Task: estimate the PBEsol result for Si: silicon with 3 B added and 4 Si removed, in charge state −2, structure 413dc7.
Answer: relative energy (starting structure = 0) -2.45 eV